With r²SCAN, we obtain for AlV$_{3}$C$_{2}$ (P6$_{3}$/mmc, #194) a molar heat capacity at constant volume at 50 K of 4.8 J/(mol K), a molar heat capacity at constant volume at 100 K of 33.0 J/(mol K), a molar heat capacity at constant volume at 200 K of 81.6 J/(mol K), a molar heat capacity at constant volume at 298 K of 108.0 J/(mol K), a molar heat capacity at constant volume at 600 K of 136.8 J/(mol K) and a molar heat capacity at constant volume at 1000 K of 144.6 J/(mol K).
Calculations on GaPt$_{4}$V$_{5}$ (P4/mmm, #123) with r²SCAN yield a convex hull distance ΔE$_{hull}$ of 39 meV/atom, a cohesive energy of 5.48 eV/atom, a N(E$_{F}$) of 0.59 per eV per atom, a band value of the electronic specific heat coefficient of 14.0 mJ/(mol K²), a mass per unit volume of 12.88 g/cm3 and a DFT+SOC formation energy of -0.583 eV/atom.
Calculations on Lu2CAt2 (P-3m1) with r2SCAN+rVV10 yield a S$_{vib}$(50 K) of 37.0 J/(mol K), a S$_{vib}$(100 K) of 89.5 J/(mol K), a S$_{vib}$(200 K) of 159.0 J/(mol K), a S$_{vib}$(298 K) of 204.5 J/(mol K), a S$_{vib}$(600 K) of 288.5 J/(mol K) and a S$_{vib}$(1000 K) of 351.5 J/(mol K).
With r²SCAN, we obtain for Ni$_{2}$W (Immm, #71) a min. optical phonon freq. at Γ (imag. as negative) of 141.0 cm^-1, an average linear thermal expansion coefficient at 300 K of 7.554 ppm/°C, a Gruneisen gamma at 300 K of 1.922, a C$_{P}$(T = 300 K) of 71.79 J/(mol K) and a standard entropy at 298.15 K of 90.69 J/(mol K).
With r²SCAN, we obtain for Fe$_{4}$CrMo (F-43m, #216) a convex hull distance ΔE$_{hull}$ of 203 meV/atom, a cohesive energy of 4.43 eV/atom, a N(E$_{F}$) of 0.56 per eV per atom, a band value of the electronic specific heat coefficient of 7.92 mJ/(mol K²) and a mass per unit volume of 8.03 g/cm3.
With r²SCAN, we obtain for K$_{2}$BiF$_{5}$ (potassium pentafluorobismuthate(III)) (Pnma, #62) a S$_{vib}$(50 K) of 32.0 J/(mol K), a S$_{vib}$(100 K) of 92.0 J/(mol K), a S$_{vib}$(200 K) of 192.8 J/(mol K), a S$_{vib}$(298 K) of 263.2 J/(mol K), a S$_{vib}$(600 K) of 396.8 J/(mol K) and a S$_{vib}$(1000 K) of 497.6 J/(mol K).
Calculations on KSb$_{2}$ (C2/m, #12) with r2SCAN+rVV10 yield a S$_{vib}$(50 K) of 27.9 J/(mol K), a S$_{vib}$(100 K) of 64.5 J/(mol K), a S$_{vib}$(200 K) of 111.3 J/(mol K), a S$_{vib}$(298 K) of 140.4 J/(mol K), a S$_{vib}$(600 K) of 192.0 J/(mol K) and a S$_{vib}$(1000 K) of 230.1 J/(mol K).
Calculations on BaSr9Ca4 (P63/mmc) with r²SCAN yield a convex hull distance ΔE$_{hull}$ of 73 meV/atom, a cohesive energy of 1.83 eV/atom, a N(E$_{F}$) of 0.88 per eV per atom, a band value of the electronic specific heat coefficient of 29.1 mJ/(mol K²) and a mass per unit volume of 2.38 g/cm3.
Calculations on Na4Mn2O5 (Fddd) with r2SCAN+U yield a molar heat capacity at constant volume at 50 K of 21 J/(mol K), a molar heat capacity at constant volume at 100 K of 87 J/(mol K), a molar heat capacity at constant volume at 200 K of 180 J/(mol K), a molar heat capacity at constant volume at 298 K of 222 J/(mol K), a molar heat capacity at constant volume at 600 K of 260 J/(mol K) and a molar heat capacity at constant volume at 1000 K of 268 J/(mol K).
With r²SCAN, we obtain for AuPt$_{5}$La$_{8}$ (I-4, #82) a convex hull distance ΔE$_{hull}$ of 20 meV/atom, a cohesive energy of 5.57 eV/atom, a N(E$_{F}$) of 1.00 per eV per atom, a band value of the electronic specific heat coefficient of 32.9 mJ/(mol K²), a mass per unit volume of 9.77 g/cm3 and a DFT+SOC formation energy of -1.034 eV/atom.
Calculations on Pd$_{3}$La$_{4}$O$_{8}$ (I4/mmm, #139) (+0.8% biaxial strain in the (001) plane) with PBEsol+DMFT yield an electronic specific-heat coefficient γ of 12.04 mJ/(mol K²).
Calculations on MoLi$_{4}$O$_{5}$ (Cc, #9) with r2SCAN+U, harmonic, at constant volume yield a harmonic lattice specific heat at T = 298 K at the r²SCAN+U level of 183 J/(mol K).